| formula | symmetry | case | method | remark | result |
|---|---|---|---|---|---|
| AgZnAsO4 | I-4 | - | DFT (r2SCAN) | signs depend on the cell's orientation | SHG coefficient d14 2.25 pm/V; SHG coefficient d31 1.44 pm/V |
| CoAuS2 | R-3m | (01-15) surface, ending in half a plane of Au over S | DFT (r2SCAN) | - | surface energy 0.91 J/m2 |
| Mg2PdPt5 | Pbam | - | DFT (r2SCAN) | - | ħω_p (intraband, unscreened) 5.30 eV; lowest principal unscreened plasma frequency 5.05 eV; first (lowest) plasmon energy 19.92 eV; LSPR quality factor −ε′/ε″ (λ = 633 nm) 0.38; solar energy absorption of an opaque layer 30 %; daylight transmittance of a 10 nm film 18 % |
| P4/nmm CuMnAs (001) deposited on R-3m CdCN2 (01-12) | - | - | r²SCAN+rVV10 | - | shortest interatomic distance across the interface 2.02 Å; interfacial dipole shift 0.757 eV |